Calculations on Sm4Mg3Co2 [P2/m, no. 10] with r2SCAN yield a net non-4f magnetic moment of 0.00 μB per formula unit.
With r²SCAN+rVV10, we obtain for Rb3Pm3PaS8 [R-3m, no. 166] a net non-4f magnetic moment of 1 μB per formula unit and a magnetization μ₀M without 4f moments of 0.026 T.